DFT results

Formula & Space group & Method & Remark & Result \\
\hline
Ce3AmO8 & R-3m & DFT-r2SCAN & - & cell volume (hexagonal axes) 478.8 Å³; number of atoms in the cell 36 \\
Cs$_{3}$ScCl$_{6}$ & Fm-3m, no. 225 & r2SCAN+rVV10 & - & cell volume 1451 Å³; number of atoms in the cell 40 \\
Ge$_{2}$ZrSnO$_{6}$ & Amm2, no. 38 & DFT-PBEsol & - & cell volume 270.1 Å³; number of formula units Z 2; volume per atom 13.51 Å³ \\
Nb$_{3}$Ti$_{2}$Mo & Amm2, no. 38 & r2SCAN+D3(BJ) & - & cell volume (Z = 2) 202.5 Å³ \\
clinopyroxene MgGeO3 & C2/c & PET-MAD-S 1.6 (machine-learned potential) & - & cell volume 434.3 Å³; number of formula units Z 8; volume per atom 10.86 Å³ \\
LaAuGa$_{6}$ & P4/mmm, no. 123 & PET-OMAD-S (machine-learned potential) & - & cell volume 155.0 Å³; number of atoms in the cell 8; volume per atom 19.37 Å³ \\
CuGeSiP3 & Cm & DFT-PBEsol & - & cell volume (24 atoms) 440.8 Å³ \\
FeSb & P63/mmc & DFT-PBEsol & not the ground state & cell volume (4 atoms) 66.79 Å³ \\
MgFeGe & P-62m & DFT-r2SCAN & doubtful & cell volume 143.6 Å³; number of formula units Z 3 \\
Ni$_{2}$Sb$_{2}$Se$_{5}$ & C2/m, no. 12 & r2SCAN+rVV10 & - & cell volume (Z = 4) 799.2 Å³; volume per atom 22.20 Å³ \\
RuRh$_{4}$Ga$_{2}$As & Pbam, no. 55 & DFT-r2SCAN & - & cell volume (Z = 2) 221.3 Å³ \\
Ba$_{2}$Cu$_{2}$PSb & Amm2, no. 38 & PET-MAD-S 1.6 (machine-learned potential) & - & cell volume 316.7 Å³; number of atoms in the cell 12 \\
ZnSn & Pm-3m & DFT-PBEsol & - & cell volume (Z = 1) 41.75 Å³; volume per atom 20.87 Å³ \\
AsBrK2Li2 & R3m & PET-MAD-S 1.6 (machine-learned potential) & - & cell volume (hexagonal axes) 607.1 Å³; number of formula units Z 3; volume per atom 33.73 Å³ \\
Nd$_{5}$Ni$_{6}$In$_{11}$ & Cmmm, no. 65 & DFT-r2SCAN & - & cell volume 934.6 Å³; number of atoms in the cell 44 \\
BaZn2GaSi & I4mm & DFT-r2SCAN & - & cell volume (Z = 2) 210.8 Å³ \\
RbBa$_{5}$Sn$_{2}$Bi & Amm2, no. 38 & r2SCAN+rVV10 & - & cell volume (18 atoms) 797.8 Å³; volume per atom 44.32 Å³ \\
C$_{4}$H$_{11}$NO$_{2}$S & Pmn2$_{1}$, no. 31 & r2SCAN+D3(BJ)-ATM & - & cell volume (Z = 2) 325.4 Å³ \\
NbVSe5 & C2 & rev-vdW-DF2 & - & cell volume (Z = 4) 625.3 Å³ \\
PbHg$_{2}$Sc$_{3}$Hf$_{3}$N$_{5}$ & P3m1, no. 156 & DFT-PBEsol & - & cell volume (Z = 1) 207.2 Å³; volume per atom 14.80 Å³ \\
Cd$_{2}$TiO$_{4}$ & P4$_{3}$22, no. 95 & DFT-r2SCAN & - & cell volume (Z = 4) 368.0 Å³ \\
Pt$_{4}$Al$_{3}$Ge & R3, no. 146 & MACE-MPA-0 (machine-learned potential) & - & cell volume (hexagonal axes) 358.3 Å³; number of atoms in the cell 24 \\
WSTe & P3m1 & r2SCAN+rVV10 & - & cell volume 65.17 Å³; number of formula units Z 1 \\
MgBeSe$_{2}$ & Pmc2$_{1}$, no. 26 & DFT-r2SCAN & - & cell volume (Z = 2) 171.7 Å³; volume per atom 21.46 Å³ \\